1. trigonal Cs2Sn2PSb in P3m1, trigonal: DFT-PBEsol unit cell volume 217.8 Å³, number of formula units Z 1
2. hexagonal LiY4Cr3Sn4 in P6_3mc, hexagonal: DFT-PBE unit cell volume 560.4 Å³, number of atoms in the cell 24
3. trigonal PtSeTe in P3m1, trigonal: PBE+D3(BJ) unit cell volume (3 atoms) 65.33 Å³
4. ScPd4Sn in C2/m: DFT (r2SCAN) unit cell volume 198.0 Å³, number of formula units Z 2, volume per atom 16.50 Å³
5. orthorhombic Cu3AsS4: DFT-PBEsol unit cell volume (Z = 2) 286.0 Å³
6. rhombohedral CaSn2N2 in R-3m, rhombohedral: DFT (r2SCAN) unit cell volume (hexagonal axes) 284.2 Å³, number of atoms in the cell 15
7. LuInSi2O7 in C2: DFT-PBEsol unit cell volume (22 atoms) 270.4 Å³
8. HfSiO4 in Cmmm: DFT-PBE unit cell volume 123.4 Å³, number of atoms in the cell 12, volume per atom 10.29 Å³
9. tetragonal SrTaNO2 in P4mm, tetragonal: SCAN unit cell volume (Z = 1) 67.50 Å³
10. trigonal Zn3Cd3SeTe5 in P3m1, trigonal: r2SCAN+D4+SOC unit cell volume (12 atoms) 365.3 Å³
11. cubic Ag2KInF6 in Fm-3m, cubic: PET-MAD-S 1.6 (machine-learned potential) unit cell volume 702.1 Å³, number of formula units Z 4
12. tetragonal Sc2InSb in I-4m2, tetragonal: DFT (r2SCAN) unit cell volume (8 atoms) 182.0 Å³
13. trigonal KLiNpF6 in P-31c, trigonal: DFT (r2SCAN) unit cell volume (Z = 2) 307.1 Å³
14. orthorhombic BaSrCuO3 in Imm2, orthorhombic: SevenNet-l3i5 (machine-learned potential) unit cell volume (Z = 2) 195.9 Å³
15. tetragonal LaAlO in P4/nmm, tetragonal: DFT (r2SCAN) unit cell volume 135.4 Å³, number of atoms in the cell 6, volume per atom 22.56 Å³
16. CuAlTeSe in I212121: HSE06+D3 unit cell volume (Z = 4) 377.1 Å³
17. triclinic C5H5NS3 in P-1, triclinic: rVV10 unit cell volume 342.5 Å³, number of atoms in the cell 28
18. hexagonal TaC in P6_3/mmc, hexagonal: PET-OMAD-S (machine-learned potential) unit cell volume 51.68 Å³, number of atoms in the cell 4
19. cubic Sn4Ge3C in P-43m, cubic: PET-OMAD-S (machine-learned potential) unit cell volume (Z = 1) 199.2 Å³
20. trigonal GaGe4As in P3m1, trigonal: DFT (r2SCAN) unit cell volume (Z = 1) 137.3 Å³
21. orthorhombic CsKTe3 in Pmmm, orthorhombic: DFT-PBE unit cell volume 211.4 Å³, number of atoms in the cell 5
22. HfTiCSb in P-6m2: r2SCAN-L unit cell volume 129.5 Å³, number of atoms in the cell 8
23. HgTlAlSeTe3 in P1: DFT (LDA) unit cell volume (Z = 1) 215.3 Å³
24. MoSTe in Pmmn: r2SCAN+D3(BJ) unit cell volume 264.3 Å³, number of atoms in the cell 12